Calculated properties

amorphous Al2O3/In2O3-doped SnO2 (11.2 mol% Al2O3 and 7.1 mol% In2O3) was studied in DFT (r2SCAN) (remark: a learned potential made the glass), where its static dielectric constant ε0 equals 14.095. NaLi3Tl2Bi2 [P-3m1] was studied in r2SCAN+rVV10, where its density ρ equals 7.54 g/cc, its formation energy with respect to competing phases equals 43 meV atom⁻¹, its cohesion energy equals 2.35 eV/atom and its DOS at the Fermi level equals 0.00 per eV per atom.